Calculated properties

r2SCAN meta-GGA gives PdInO2 in R-3m a volume of the conventional unit cell (hexagonal axes) of 167.9 Å³, a number of formula units Z of 3 and a volume per atom of 13.99 Å³.
r2SCAN meta-GGA predicts that Sr3MnN3 in P63/m has a volume of the conventional unit cell of 266.1 Å³ and a number of atoms in the cell of 14.
HSE06 hybrid DFT gives K2AgRhH6 in P-3m1 a volume of the conventional unit cell (10 atoms) of 154.6 Å³.
r2SCAN meta-GGA gives potassium ferrate(V) in I-42m a volume of the conventional unit cell (16 atoms) of 297.4 Å³ and a volume per atom of 18.59 Å³.
r2SCAN+rVV10 gives SrSb2Te4 in R-3m a volume of the conventional unit cell (hexagonal axes) of 718.4 Å³, a number of atoms in the cell of 21 and a volume per atom of 34.21 Å³.
DFT (PBE) predicts that GaN in P63/mmc has a volume of the conventional unit cell of 40.00 Å³ and a number of atoms in the cell of 4.
DFT (PBEsol) gives Al6AsP5 in Cm a volume of the conventional unit cell (24 atoms) of 500.4 Å³.
r2SCAN meta-GGA gives In3B4P4As3 in R3m a volume of the conventional unit cell (hexagonal axes) of 756.2 Å³ and a number of formula units Z of 3.
MS2 predicts that rock-salt PbTe in Fm-3m has a volume of the conventional unit cell (8 atoms) of 266.3 Å³.
PET-MAD-S 1.6 (machine-learned potential) predicts that LaNi2Si in R-3m has a volume of the conventional unit cell (hexagonal axes, 12 atoms) of 206.9 Å³.
r2SCAN meta-GGA gives W2V5N7 in P-6m2 a volume of the conventional unit cell (Z = 1) of 127.1 Å³ and a volume per atom of 9.081 Å³.
r2SCAN meta-GGA predicts that Ba4ZrTi3O12 in I4mm has a volume of the conventional unit cell of 534.8 Å³ and a number of formula units Z of 2.
r2SCAN meta-GGA predicts that SmMoO4Cl in C2/m has a volume of the conventional unit cell of 507.4 Å³, a number of formula units Z of 4 and a volume per atom of 18.12 Å³.
TM gives ordered Zr1.5Ti0.5Pd in Amm2 a volume of the conventional unit cell (12 atoms) of 225.8 Å³.
r2SCAN meta-GGA predicts that Ca4ZnIn in C2/c has a volume of the conventional unit cell (Z = 4) of 760.6 Å³.
r2SCANh gives BaSr23Sn4O32 in Cmmm a volume of the conventional unit cell of 2087 Å³, a number of formula units Z of 2 and a volume per atom of 17.39 Å³.
rMS-RPBEl gives BaCu2HfTe4 in I222 a volume of the conventional unit cell of 545.9 Å³, a number of formula units Z of 2 and a volume per atom of 34.12 Å³.
r2SCAN+rVV10 gives W3VSe3Te5 in P3m1 a volume of the conventional unit cell of 286.3 Å³ and a number of atoms in the cell of 12.
PET-MAD-S 1.6 (machine-learned potential) gives RbAlTe2 in I4/mcm a volume of the conventional unit cell (Z = 4) of 554.4 Å³.
HSE06 hybrid DFT gives potassium hexabromoosmate(IV) in C2/m a volume of the conventional unit cell (18 atoms) of 586.8 Å³.
DFT (PBEsol) predicts that PtCoO2 in R-3m has a volume of the conventional unit cell (hexagonal axes, 12 atoms) of 120.8 Å³.
r2SCAN+rVV10 gives Hf3Ru2Cu in P4/mmm a volume of the conventional unit cell (6 atoms) of 99.95 Å³.
PET-OMat-S (machine-learned potential) gives CoPd in P-3m1 a volume of the conventional unit cell (6 atoms) of 79.65 Å³ and a volume per atom of 13.27 Å³.
mBEEF predicts that Al4N2AsSb in Pmm2 has a volume of the conventional unit cell (8 atoms) of 132.4 Å³ and a volume per atom of 16.55 Å³.